DFT results

PBEsol run on Pb₃HfTi₂O₉ (space group Cmmm) finished: unit cell volume (Z = 2) = 379.9 Å³
LDA run on LiBaSb (space group P6₃/mmc) finished: conventional cell volume (Z = 2) = 178.6 Å³, volume per atom = 29.77 Å³
PET-MAD-S 1.6 (machine-learned potential) run on Nb₅Ru (space group P4/mmm) finished: unit cell volume = 103.9 Å³, number of atoms in the cell = 6, volume per atom = 17.32 Å³
PET-MAD-S 1.6 (machine-learned potential) run on KNaTc₂Cl₁₂ (space group R3̄m) finished: cell volume V (hexagonal axes) = 1236 Å³, number of atoms in the cell = 48
r²SCAN run on In₅Te₂Se₂S (space group R3m) finished: unit cell volume (hexagonal axes) = 807.1 Å³, number of formula units Z = 3, volume per atom = 26.90 Å³
MACE-MPA-0 (machine-learned potential) run on beta-CeZnPO finished: unit cell volume (hexagonal axes) = 425.9 Å³, number of atoms in the cell = 24, volume per atom = 17.75 Å³
r²SCAN run on W₂V₂Ge₃Si₅ (space group Pm) finished: cell volume V (12 atoms) = 164.0 Å³
PET-OMAD-S (machine-learned potential) run on delafossite CuGaO₂ (space group R3̄m) finished: conventional cell volume (hexagonal axes) = 130.9 Å³, number of atoms in the cell = 12
rVV10 run on MnPSe₃ (space group C2/m) (remark: not the ground state) finished: unit cell volume = 479.4 Å³, number of atoms in the cell = 20
PBE run on LiH₃F₄ (space group R32) finished: cell volume (hexagonal axes) = 221.3 Å³, number of formula units Z = 3, volume per atom = 9.220 Å³
r²SCAN run on Sm2MgPtO6 (space group P21/c) finished: unit-cell volume (Z = 2) = 238.2 Å³
PBE run on rhombohedral BiAlO3 (space group R3c) finished: cell volume (hexagonal axes, 30 atoms) = 343.9 Å³, volume per atom = 11.46 Å³
PET-MAD-S 1.6 (machine-learned potential) run on Zr₂AuCuSi₄ (space group P4̄m2) finished: volume of the conventional unit cell = 130.7 Å³, number of formula units Z = 1, volume per atom = 16.34 Å³
LDA run on InAl3PAs3 (space group P3m1) finished: unit-cell volume = 183.2 Å³, number of atoms in the cell = 8, volume per atom = 22.90 Å³
PBEsol+U run on TbSBr (space group P4/nmm) finished: conventional cell volume = 136.3 Å³, number of atoms in the cell = 6
HSE06 run on Li5PO5 (space group C2/m) finished: unit cell volume (22 atoms) = 174.4 Å³, volume per atom = 7.926 Å³
r²SCAN run on Ti₃Fe₃AsP₂ (space group P6̄2m) finished: unit-cell volume (Z = 1) = 112.4 Å³
r²SCAN run on Sr₃FeRu₂O₉ (space group P4/mmm) finished: unit cell volume (15 atoms) = 181.2 Å³, volume per atom = 12.08 Å³
r²SCAN run on NiPt₂Zn (space group P4/mmm) finished: volume of the unit cell (4 atoms) = 54.52 Å³
SevenNet-0 (machine-learned potential) run on CoCu (space group P2/m) finished: unit cell volume (Z = 4) = 91.05 Å³, volume per atom = 11.38 Å³
r²SCAN run on Co₂Ni₃PtSi₆ (space group Pm) finished: volume of the unit cell (Z = 1) = 141.3 Å³
PBEsol run on TaWSi₂ (space group R3̄m) finished: unit cell volume (hexagonal axes, Z = 3) = 192.8 Å³
SevenNet-l3i5 (machine-learned potential) run on AgTaF₆ (space group R3̄m) finished: conventional cell volume (hexagonal axes, 24 atoms) = 371.1 Å³
r²SCAN run on Ag₇Sn (space group Fmmm) finished: cell volume V (32 atoms) = 576.1 Å³